Simulation summary

At the r2SCAN+rVV10 level, C8H6N3NaO2 (C2/c) shows a second-order elastic constant C11 of 40.8 GPa, a second-order elastic constant C12 of 10.0 GPa, a second-order elastic constant C13 of 11.2 GPa, a second-order elastic constant C22 of 26.3 GPa, a second-order elastic constant C23 of 17.6 GPa and a second-order elastic constant C33 of 19.0 GPa.
According to r2SCAN+rVV10, ordered Sr1.5Ca0.5Pd (C2/m) has an ω_p of 2.38 eV, a Fermi velocity v_F (rms) of 4.25 ×10⁵ m/s, a ρλ of 39.3 ×10⁻¹⁶ Ω m², a lowest plasma frequency ω_p of 2.18 eV, a largest principal plasma frequency of 2.59 eV and a figure of merit ρλ along the optimal transport axis of 34.0 ×10⁻¹⁶ Ω m².